DFT results

crystal; symmetry; case; method; lattice thermal conductivity κ_pure of isotopically pure material [W/(m K)]; isochoric volumetric heat capacity [MJ/(m³ K)]; heat-capacity-weighted anharmonic linewidth (% of frequency); 3rd-order/2nd-order force ratio in percent for thermal displacements with classical statistics
Co4B6O13; I-43m; at 600 K; r²SCAN+U; 16; 3.74; 1.8; 15